{"formula": "Rb5NbS4F2", "sg": "Amm2", "xc": "r2SCAN+rVV10", "E_above_hull [meV per atom]": 67, "atomisation energy per atom [eV per atom]": 3.97, "crystallographic density D_x [g/cm³]": 3.03}